First-principles data

- Zn7Au9CuMg3 (115) surface (#47): the study of adsorption in HSE06+D4 (starting from r2SCAN's structures) energy change on hydrogen adsorption using the HSE06 hybrid functional with Grimme's D4 dispersion -0.05 eV, ΔE_ads(CO) at the HSE06-D4 level -0.61 eV, difference in adsorption energies (H minus CO) at the HSE06-D4 level 0.55 eV
- NbS (niobium monosulfide) (#187), (10-10) surface: the study of adsorption in HSE06+D4 (starting from r2SCAN's structures) energy change on hydrogen adsorption using the HSE06 hybrid functional with Grimme's D4 dispersion -0.91 eV
- MgY2Te4 (100) surface (#227), slab: large: the study of adsorption in HSE06+D4 (starting from r2SCAN's structures) (remark: at this coverage) energy change on hydrogen adsorption using the HSE06 hybrid functional with Grimme's D4 dispersion 0.65 eV
- ZnMoTeO6 (P21212), (001) surface: the study of adsorption in HSE06+D4 (starting from r2SCAN+rVV10's structures) energy change on hydrogen adsorption using the HSE06 hybrid functional with Grimme's D4 dispersion -0.09 eV